At the r²SCAN+rVV10 level, Ba3F3Se in R-3, rhombohedral (T = 300 K) shows a lattice contribution to the thermal conductivity along a within one grain of size 100 nm of 1.7 W/m-K, a κL along b in a single 100 nm grain of 1.7 W/m-K and a lattice thermal conductivity κL of an individual 100 nm crystallite along the c axis of 1.9 W/m-K.
At the r²SCAN level, Pb2Ti4O9F2 in C2/m (at 300 K) shows a lattice contribution to the thermal conductivity along a within one grain of size 100 nm of 1.5 W/m-K, a κL along b in a single 100 nm grain of 2.7 W/m-K and a lattice thermal conductivity κL of an individual 100 nm crystallite along the c axis of 1.6 W/m-K.
At the r²SCAN level, BaY2Si3O10 in P21/m (at 600 K) shows a lattice contribution to the thermal conductivity along a within one grain of size 100 nm of 1.5 W/m-K, a κL along b in a single 100 nm grain of 1.6 W/m-K and a lattice thermal conductivity κL of an individual 100 nm crystallite along the c axis of 1.8 W/m-K.
At the r²SCAN level, Ca6N5V in P6_3/mcm, hexagonal (T = 300 K) shows a lattice contribution to the thermal conductivity along a within one grain of size 100 nm of 2.5 W/m-K, a κL along b in a single 100 nm grain of 2.5 W/m-K and a lattice thermal conductivity κL of an individual 100 nm crystallite along the c axis of 3.3 W/m-K.
At the r²SCAN level, Cu3F4H2O2 in P2_1/c, monoclinic (T = 300 K) shows a lattice contribution to the thermal conductivity along a within one grain of size 100 nm of 2.3 W/m-K, a κL along b in a single 100 nm grain of 1.8 W/m-K and a lattice thermal conductivity κL of an individual 100 nm crystallite along the c axis of 3.2 W/m-K.
At the r²SCAN level, rhombohedral lanthanum oxyfluoride in R-3m, rhombohedral (T = 600 K) shows a lattice contribution to the thermal conductivity along a within one grain of size 100 nm of 3.2 W/m-K, a κL along b in a single 100 nm grain of 3.2 W/m-K and a lattice thermal conductivity κL of an individual 100 nm crystallite along the c axis of 2.0 W/m-K.
At the r²SCAN level, Ca2F2Te in I4/mmm, tetragonal (T = 600 K) shows a lattice contribution to the thermal conductivity along a within one grain of size 100 nm of 1.9 W/m-K, a κL along b in a single 100 nm grain of 1.9 W/m-K and a lattice thermal conductivity κL of an individual 100 nm crystallite along the c axis of 1.1 W/m-K.
According to r²SCAN, ZrF4 (zirconium tetrafluoride) in P4_2/m, tetragonal (T = 600 K) has a lattice contribution to the thermal conductivity along a within one grain of size 100 nm of 2.2 W/m-K, a κL along b in a single 100 nm grain of 2.2 W/m-K and a lattice thermal conductivity κL of an individual 100 nm crystallite along the c axis of 2.9 W/m-K.
According to r²SCAN, Mg3N2 (magnesium nitride) in R-3c, rhombohedral (T = 300 K) has a lattice contribution to the thermal conductivity along a within one grain of size 100 nm of 10 W/m-K, a κL along b in a single 100 nm grain of 10 W/m-K and a lattice thermal conductivity κL of an individual 100 nm crystallite along the c axis of 11 W/m-K.
According to r²SCAN, Ba2Hf3O8 in C2/m (at 600 K) has a lattice contribution to the thermal conductivity along a within one grain of size 100 nm of 1.6 W/m-K, a κL along b in a single 100 nm grain of 2.3 W/m-K and a lattice thermal conductivity κL of an individual 100 nm crystallite along the c axis of 2.6 W/m-K.
According to r²SCAN+U, FeLaO6SnSr in Pc, monoclinic (T = 300 K) has a lattice contribution to the thermal conductivity along a within one grain of size 100 nm of 2.7 W/m-K, a κL along b in a single 100 nm grain of 2.6 W/m-K and a lattice thermal conductivity κL of an individual 100 nm crystallite along the c axis of 2.8 W/m-K.
According to r²SCAN+rVV10, Ho2Se3 (holmium(III) selenide) in Fddd, orthorhombic (T = 600 K) has a lattice contribution to the thermal conductivity along a within one grain of size 100 nm of 1.1 W/m-K, a κL along b in a single 100 nm grain of 1.0 W/m-K and a lattice thermal conductivity κL of an individual 100 nm crystallite along the c axis of 1.1 W/m-K.